{"formula": "CsGdMo₂O₈", "sg": "P2/c, #13", "case": "T/K = 300", "xc": "DFT (r2SCAN)", "cubic forces at classical thermal displacements percent of harmonic": 14, "four phonon percent of heat carrying phonons scattering": 12, "tunnelling percent of conductivity": 27}